Calculated properties

WPt2Ni2 in C2/m; SevenNet-0 (machine-learned potential) (remark: doubtful: it relaxed to a cell whose proportions differ from the given one's by over 8%); unit-cell volume (10 atoms) 135.8 Å³
tetragonal ScNi2B2C (scandium nickel borocarbide) in I4/mmm; PET-OMat-S (machine-learned potential); unit-cell volume 121.7 Å³; number of atoms in the cell 12
monoclinic MoZr2HfN4 in P2/m; HSE06; unit-cell volume (8 atoms) 90.51 Å³
monoclinic Si2CSn in Cm; r²SCAN; unit-cell volume 415.3 Å³; number of atoms in the cell 24; volume per atom 17.30 Å³